{"formula": "InGaTe₂", "sg": "#164", "case": "nanosheet, 2 ML", "xc": "LDA", "E_vac − E_VBM [eV]": 5.2}
{"formula": "BaIn2Se2S2", "sg": "Cccm", "xc": "r²SCAN+rVV10", "minimum In–S interatomic distance [Å]": 2.45, "minimum In–Se interatomic distance [Å]": 2.60, "minimum Ba–S interatomic distance [Å]": 3.28}
{"formula": "C₁₃H₁₂O₅", "sg": "#4", "xc": "r²SCAN+rVV10", "m*_DOS (electrons) [m_e]": 9.2, "N_c at 300 K [cm^-3]": 7e+20, "energy separation to the next conduction band [eV]": 0.00, "hole effective mass m_h* [m_e]": 22, "valence-band density-of-states effective mass [m_e]": 14, "valence-band effective DOS at 300 K [cm^-3]": 1.4e+21}
{"formula": "MgCoRh2", "sg": "P4/mmm", "xc": "r²SCAN", "cell volume per atom [A^3/atom]": 14}